According to PBEsol, Hg substituting for Au (site 1 of 2) in Mg4Pd5Au4 (C2/m) (12.5% Hg) has a density of states within about 0.4 eV of the Fermi level of 0.348 states/eV per atom.